BSE on r2SCAN predicts that (HF)<sub>3</sub>(NF<sub>3</sub>) [R3] has a X-ray linear dichroism (XLD) at the nitrogen K edge of 15.389 Mb and an E<sub>CBM</sub> − E<sub>peak</sub> for the first N K-edge XANES peak (BSE) of 9.6 eV.